1. amorphous As6Se87Te7: r²SCAN+rVV10 (remark: a learned potential made the glass) density 4.322 g/cm³, Young's modulus 12.536 GPa, mean coordination 2.080, mean bond length 2.400 Å, formation energy 0.078 eV/atom
2. Ru7RhGe12 [P21212]: r²SCAN density 9.17 g/cm³, energy above competing phases 19 meV/atom, cohesive energy 5.13 eV/atom, states at Fermi level 0.28 per eV per atom